First-principles data

compound  symmetry  functional  result
rhombohedral F6 Li1 Nb1  R3̄  r2SCAN  minimum Nb–F interatomic distance 1.90 Å; minimum Li–F interatomic distance 2.01 Å
Au3VSe4  P-43m  r²SCAN and r²SCAN+rVV10  largest ω_LO among the polar modes 283 cm^-1